Computed values

In4Sn4Bi (I4/mmm)
functional: r2SCAN
NN In–In separation: 3.26 angstrom
In–Sn nearest-neighbor distance: 3.30 angstrom
In–Bi nearest-neighbor distance: 3.35 angstrom

CrTi3S8 (R-3m)
functional: r²SCAN+rVV10
Cr–S nearest-neighbor distance: 2.39 angstrom
Ti–S nearest-neighbor distance: 2.41 angstrom

TaWTe4 (Pmn21)
functional: r²SCAN+rVV10
W–Te nearest-neighbor distance: 2.72 angstrom
Ta–Te nearest-neighbor distance: 2.76 angstrom

Ba5Re3O15Br (P63cm)
functional: r2SCAN
Re–O nearest-neighbor distance: 1.74 angstrom
Ba–O nearest-neighbor distance: 2.73 angstrom
Ba–Br nearest-neighbor distance: 3.46 angstrom

ScRuGa (Imma)
functional: r2SCAN
Ru–Ga nearest-neighbor distance: 2.56 angstrom
Sc–Ru nearest-neighbor distance: 2.84 angstrom

Na2UO3(IO3)4 (C2)
functional: r2SCAN
I–O nearest-neighbor distance: 1.80 angstrom
U–O nearest-neighbor distance: 1.82 angstrom
NN O–O separation: 1.86 angstrom
Na–O nearest-neighbor distance: 2.26 angstrom

La6Ag2AuC (P21/c)
functional: r2SCAN
La–C nearest-neighbor distance: 2.60 angstrom
La–Au nearest-neighbor distance: 3.02 angstrom
La–Ag nearest-neighbor distance: 3.18 angstrom

tellurium (R-3m)
functional: r²SCAN+rVV10
NN Te–Te separation: 3.03 angstrom

Sr6NiRu2O12 (C2/m)
functional: r²SCAN+U
Ru–O nearest-neighbor distance: 1.88 angstrom
Ni–O nearest-neighbor distance: 2.01 angstrom
Sr–O nearest-neighbor distance: 2.39 angstrom

YNbB3 (P21/m)
functional: r2SCAN
NN B–B separation: 1.76 angstrom
Nb–B nearest-neighbor distance: 2.36 angstrom
Y–B nearest-neighbor distance: 2.66 angstrom

Hg3SnSe2F6 (C2/m)
functional: r2SCAN
Sn–F nearest-neighbor distance: 1.98 angstrom
Hg–Se nearest-neighbor distance: 2.51 angstrom

Hf6Fe16Si7 (Fm-3m)
functional: r2SCAN
Fe–Si nearest-neighbor distance: 2.36 angstrom
Hf–Fe nearest-neighbor distance: 2.84 angstrom